[HSE06] K2CdGeSe2S2 (C2): unit cell volume (16 atoms) = 430.0 Å³
[rVV10] Al4Te3SeAt4 (P1): unit cell volume = 440.9 Å³, number of atoms in the cell = 12
[HSEsol] CsKCdTe2 (I-4m2): unit cell volume (Z = 2) = 393.1 Å³
[AM05] B₄Cr₃ (Immm): unit cell volume = 108.5 Å³, number of atoms in the cell = 14